Calculated properties

RPBE gives cubic ZrN a cell volume of 99.08 Å³ and a number of formula units Z of 4.
r2SCAN gives Ca2SbN3 [C2/c] a volume of the conventional unit cell of 381.5 Å³ and a number of atoms in the cell of 24.
r²SCAN+U gives SrCu3Mn4O12 [Im-3] a volume of the conventional unit cell (Z = 2) of 380.4 Å³ and a volume per atom of 9.510 Å³.
PET-OMat-S (machine-learned potential) predicts that TiCo2Bi [Fm-3m] has a volume of the conventional unit cell of 241.3 Å³, a number of formula units Z of 4 and a volume per atom of 15.08 Å³.
SevenNet-l3i5 (machine-learned potential) predicts that LaPt2Si2 [Fmmm] has a unit cell volume (20 atoms) of 371.2 Å³.
r2SCAN gives MgCdZn2Se2S2 [Cm] a volume of the unit cell of 373.8 Å³ and a number of formula units Z of 2.
GFN1-xTB (tight binding) predicts that ZrGeSi4N8 [Pm] has a unit-cell volume (Z = 1) of 167.5 Å³.
AM05 gives TiAl2 [Cmmm] a cell volume (Z = 4) of 186.8 Å³.
PBEsol gives tetragonal PbTiO3 [P4mm] a cell volume (Z = 1) of 62.92 Å³.
PET-OMat-S (machine-learned potential) predicts that RbKSe5 [Cm] has a unit cell volume (Z = 2) of 441.9 Å³ and a volume per atom of 31.57 Å³.
r2SCAN predicts that Sr3MnRuO7 [I4mm] has a volume of the conventional unit cell (Z = 2) of 303.6 Å³.
SevenNet-0 (machine-learned potential) gives Ag5SnSb [P4/mmm] (remark: doubtful: it relaxed to a cell whose proportions differ from the given one's by over 8%) a cell volume of 150.2 Å³ and a number of atoms in the cell of 7.
PBEsol+D3 gives Sr2AuP [R-3m] (remark: doubtful: it relaxed to a cell whose proportions differ from the given one's by over 8%) a volume of the unit cell (hexagonal axes) of 350.3 Å³ and a number of atoms in the cell of 12.
r2SCAN gives Ti2Pd9Ag [P4/mmm] a volume of the conventional unit cell of 180.2 Å³ and a number of formula units Z of 1.
PBEsol gives BaSr3Mg2As4 [Cm] a conventional cell volume of 579.9 Å³, a number of formula units Z of 2 and a volume per atom of 29.00 Å³.
PET-OMat-S (machine-learned potential) predicts that Sc2Ta3TiFe6 [I4mm] has a cell volume of 344.3 Å³ and a number of formula units Z of 2.